Simulation summary

[r2SCAN] tetragonal CrW₄Nb in P4/mmm, #123: unit cell volume = 93.00 Å³, number of formula units Z = 1, volume per atom = 15.50 Å³
[PBEsol] Hf2Au2In in P42/mnm: unit cell volume = 389.9 Å³, number of atoms in the cell = 20
[r2SCAN] cubic V₄Mn₃GdO₁₂ in Im-3, #204: unit cell volume (40 atoms) = 408.4 Å³
[r2SCAN-L] cubic GaBaO₃ in Pm-3m, #221: unit cell volume (Z = 1) = 64.59 Å³
[r2SCAN+D4] Fe2P-type Pt₂Ge in P-62m, #189: unit cell volume = 138.0 Å³, number of formula units Z = 3
[r2SCAN+D4] 15R-zinc(II) sulfide in R3m, #160: unit cell volume (hexagonal axes, 30 atoms) = 580.9 Å³
[PBEsol] rhombohedral InCsCl₃ in R-3, #148: unit cell volume (hexagonal axes, 30 atoms) = 965.7 Å³
[LDA] hexagonal SnPd in P6/mmm, #191: unit cell volume = 119.3 Å³, number of formula units Z = 3, volume per atom = 19.89 Å³
[r2SCAN] tetragonal AgInTe₂ in P-42₁m, #113: unit cell volume (8 atoms) = 232.5 Å³
[SevenNet-l3i5 (machine-learned potential)] hexagonal PdPtLa₂P₂ in P-6m2, #187: unit cell volume = 128.2 Å³, number of formula units Z = 1
[r2SCAN] orthorhombic Ga₃Pd₅ in Cmmm, #65: unit cell volume (16 atoms) = 233.1 Å³, volume per atom = 14.57 Å³
[r2SCAN] Tl2Bi in P-62m: unit cell volume (Z = 3) = 299.7 Å³, volume per atom = 33.30 Å³
[r2SCAN+rVV10] monoclinic MgSb₅ in C2/m, #12: unit cell volume = 701.8 Å³, number of formula units Z = 4, volume per atom = 29.24 Å³
[PBE] Mg2VNi3Sb3 in I-4m2: unit cell volume (18 atoms) = 325.3 Å³
[PBE] cubic Bi₈Zn₇RuMn₈ in Fm-3m, #225: unit cell volume = 1934 Å³, number of formula units Z = 4
[PET-MAD-S 1.6+D3(BJ) (machine-learned potential)] monoclinic W₃S₅Se in Cm, #8: unit cell volume (18 atoms) = 329.1 Å³
[r2SCAN+rVV10] Na2Si2O5 in Pbcn: unit cell volume = 476.3 Å³, number of atoms in the cell = 36
[MACE-MPA-0 (machine-learned potential)] TiO in P-62m: unit cell volume (Z = 3) = 61.82 Å³
[HSE06] rhombohedral Pb₂HgCa₄ in R-3m, #166: unit cell volume (hexagonal axes) = 683.6 Å³, number of formula units Z = 3
[GFN1-xTB (tight binding)] orthorhombic B₅N₃P₂ in Imm2, #44: unit cell volume = 162.1 Å³, number of atoms in the cell = 20, volume per atom = 8.107 Å³
[r2SCAN] monoclinic Ga₃Pt₂Sr₄ in C2/m, #12: unit cell volume (18 atoms) = 487.8 Å³
[Stillinger-Weber (force field)] trigonal Zn₆S₃Se₂Te in P3m1, #156: unit cell volume = 270.0 Å³, number of atoms in the cell = 12, volume per atom = 22.50 Å³
[PBE] tetragonal GaNbSc in P4/nmm, #129: unit cell volume (Z = 2) = 117.2 Å³, volume per atom = 19.53 Å³
[r2SCAN] Mg2FeAlPO3 in P4/nmm: unit cell volume = 178.9 Å³, number of formula units Z = 2
[PBEsol] cubic InAg₂Sc in Fm-3m, #225: unit cell volume (Z = 4) = 297.9 Å³, volume per atom = 18.62 Å³
[r2SCAN] HfTi2 in P6/mmm: unit cell volume = 56.64 Å³, number of formula units Z = 1
[r2SCAN] Lu2CoGe6 in C2/m: unit cell volume (Z = 4) = 653.8 Å³
[r2SCAN+rVV10] rhombohedral ordered BSe₀.₅S₀.₅ in R3m, #160: unit cell volume (hexagonal axes) = 179.8 Å³, number of atoms in the cell = 12
[r2SCAN+rVV10] orthorhombic Ba₃SiS in Cmcm, #63: unit cell volume (20 atoms) = 756.0 Å³
[MACE-MPA-0 (machine-learned potential)] EuO in Fm-3m: unit cell volume (8 atoms) = 131.4 Å³
[r2SCAN] tetragonal B₇N₅P₂ in I-4m2, #119: unit cell volume (28 atoms) = 206.9 Å³
[PBEsol] orthorhombic HgCd₂F₆ in Immm, #71: unit cell volume = 235.7 Å³, number of atoms in the cell = 18